At the r²SCAN+rVV10 level, Ba₂BePuS₅ in Cmc2₁ shows a magnetisation of 0.21 T.

At the r²SCAN+U+rVV10 level, Rb$_{3}$Tl$_{3}$CoBr$_{8}$ in R-3m shows a magnetisation of 0.061 T.

According to r²SCAN+U, RbPu$_{3}$O$_{9}$ in P-1 has a magnetisation of 0.35 T and a spin polarisation at Fermi level of 100 %.

At the r2SCAN level, AgCrPuO$_{6}$ in P-31c shows a magnetisation of 0.31 T and a spin polarisation at Fermi level of 100 %.

According to r2SCAN, Ni$_{13}$As$_{2}$ in P-1 has a magnetisation of 0.47 T and a spin polarisation at Fermi level of -65 %.

At the r2SCAN level, Mo3S3I in R-3 shows a magnetisation of 0.059 T and a spin polarisation at Fermi level of -28 %.

At the r2SCAN level, Am$_{3}$O$_{3}$S in R-3 shows a magnetisation of 1.62 T and a spin polarisation at Fermi level of 100 %.

At the r2SCAN level, ScZrCoCu in F-43m shows a magnetisation of 0.078 T and a spin polarisation at Fermi level of 13 %.